Simulation summary

| Formula | Symmetry | Functional | Result |
|---|---|---|---|
| Ag8In7IrTe8Se8 | C2 | r²SCAN+rVV10 | cell volume (64 atoms) 1876 Å³; volume per atom 29.32 Å³ |
| orthorhombic CdZn3Cu4Ag4 | Pmm2 | PET-OMAD-S (machine-learned potential) | cell volume 185.2 Å³; number of formula units Z 1 |
| orthorhombic FeLa2SbO7 | Imma | r²SCAN+U | cell volume (44 atoms) 592.7 Å³; volume per atom 13.47 Å³ |
| orthorhombic OsInBi2O7 | Amm2 | r²SCAN | cell volume (Z = 2) 297.0 Å³; volume per atom 13.50 Å³ |
| tetragonal NbLaO4 | P-4m2 | GGA-PBE | cell volume (Z = 1) 77.65 Å³; volume per atom 12.94 Å³ |
| rhombohedral ZnMg4Se5 | R3m | PET-MAD-S 1.6 (machine-learned potential) | cell volume (hexagonal axes, 30 atoms) 768.7 Å³ |
| Cs2NaAsO4 | P21/m | r²SCAN | cell volume 308.8 Å³; number of formula units Z 2 |
| orthorhombic Zn2Ba3O5 | Immm | r²SCAN | cell volume (20 atoms) 337.3 Å³ |
| cubic SnAgSc2 | F-43m | MACE-MPA-0 (machine-learned potential) | cell volume 352.2 Å³; number of formula units Z 4; volume per atom 22.01 Å³ |
| hexagonal IrRh4B4 | P6_3/mmc | r²SCAN | cell volume (Z = 2) 194.9 Å³ |
| triclinic CuAg3TeS | P1 | HSE06+D3 | cell volume (24 atoms) 474.7 Å³ |
| tetragonal In2AuPdSr | P4/nmm | r²SCAN | cell volume (10 atoms) 242.6 Å³ |
| tetragonal TiHfN2O | I4mm | GGA-PBEsol | cell volume 154.8 Å³; number of formula units Z 2; volume per atom 15.48 Å³ |
| ZrTiO4 | Cmmm | vdW-DF | cell volume (12 atoms) 146.0 Å³ |
| TiIrNi2Ge2 | P4mm | GGA-PBEsol | cell volume 80.02 Å³; number of formula units Z 1; volume per atom 13.34 Å³ |
| BaZn2Pb3S6 | C2/m | MACE-MPA-0+D3(BJ) (machine-learned potential) | cell volume 593.8 Å³; number of formula units Z 2 |